amorphous Zr78Ni22 | r2SCAN meta-GGA (remark: a learned potential made the glass; this method failed its lab check) | combined electronic and vibrational thermal conductivity at 100 K: 2.07 W/(m·K) | combined electronic and vibrational thermal conductivity at 150 K: 2.91 W/(m·K) | combined electronic and vibrational thermal conductivity at 200 K: 3.71 W/(m·K) | combined electronic and vibrational thermal conductivity at 250 K: 4.49 W/(m·K) | combined electronic and vibrational thermal conductivity at 400 K: 6.89 W/(m·K) | combined electronic and vibrational thermal conductivity at 500 K: 8.54 W/(m·K)
amorphous Ta–Zr (53 at.% Ta and 47 at.% Zr) | r2SCAN meta-GGA (remark: a learned potential made the glass; some cells are partly ordered; this method failed its lab check) | combined electronic and vibrational thermal conductivity at 100 K: 2.16 W/(m·K) | combined electronic and vibrational thermal conductivity at 150 K: 3.07 W/(m·K) | combined electronic and vibrational thermal conductivity at 200 K: 3.96 W/(m·K) | combined electronic and vibrational thermal conductivity at 250 K: 4.85 W/(m·K) | combined electronic and vibrational thermal conductivity at 400 K: 7.53 W/(m·K) | combined electronic and vibrational thermal conductivity at 500 K: 9.36 W/(m·K)
amorphous Zr–Ti–B (59 at.% Zr, 16 at.% Ti and 25 at.% B) | r2SCAN meta-GGA (remark: a learned potential made the glass; this method failed its lab check) | combined electronic and vibrational thermal conductivity at 100 K: 1.75 W/(m·K) | combined electronic and vibrational thermal conductivity at 150 K: 2.47 W/(m·K) | combined electronic and vibrational thermal conductivity at 200 K: 3.15 W/(m·K) | combined electronic and vibrational thermal conductivity at 250 K: 3.82 W/(m·K) | combined electronic and vibrational thermal conductivity at 400 K: 5.85 W/(m·K) | combined electronic and vibrational thermal conductivity at 500 K: 7.24 W/(m·K)
amorphous Ni50Mo32W18 | r2SCAN meta-GGA (remark: a learned potential made the glass; some cells are partly ordered; this method failed its lab check) | combined electronic and vibrational thermal conductivity at 600 K: 12.6 W/(m·K)
amorphous W–Ni (76 at.% W and 24 at.% Ni) | r2SCAN meta-GGA (remark: a learned potential made the glass; some cells are partly ordered; this method failed its lab check) | combined electronic and vibrational thermal conductivity at 100 K: 2.20 W/(m·K) | combined electronic and vibrational thermal conductivity at 150 K: 3.14 W/(m·K) | combined electronic and vibrational thermal conductivity at 200 K: 4.06 W/(m·K) | combined electronic and vibrational thermal conductivity at 250 K: 4.98 W/(m·K) | combined electronic and vibrational thermal conductivity at 400 K: 7.73 W/(m·K) | combined electronic and vibrational thermal conductivity at 500 K: 9.58 W/(m·K)
amorphous Zr–Nb–Ta (50 at.% Zr, 29 at.% Nb and 21 at.% Ta) | r2SCAN meta-GGA (remark: a learned potential made the glass; some cells are partly ordered; this method failed its lab check) | combined electronic and vibrational thermal conductivity at 100 K: 2.33 W/(m·K) | combined electronic and vibrational thermal conductivity at 150 K: 3.33 W/(m·K) | combined electronic and vibrational thermal conductivity at 200 K: 4.31 W/(m·K) | combined electronic and vibrational thermal conductivity at 250 K: 5.28 W/(m·K) | combined electronic and vibrational thermal conductivity at 400 K: 8.22 W/(m·K) | combined electronic and vibrational thermal conductivity at 500 K: 10.2 W/(m·K)